Formula	Space group	Case	Theory	Result
SrPbGa4O8	Imm2	-	HSE06	calculated band gap 4.78 eV
Ti2Cr2GaC3	P6_3/mmc	j: 0.55, double counting: fixed, bands: pbesol, kelvin: 600	PBEsol+DMFT at 600 K with J = 0.55 eV and a fixed double counting	spectral weight on magnetic ions normalised to the total at the poorer edge of the DMFT energy gap, assigned 0 if there is no gap or a broad band sets it 0.00 %
NbMoC2	P63/mmc	-	r2SCAN	near-Fermi-level density of states (DOS, window half-width ≈ 0.4 eV) 0.738 states/eV per atom
Sc2HfFe	Cmcm	-	r2SCAN	largest spin magnetic moment in an atom-centered sphere 1.86 Bohr magnetons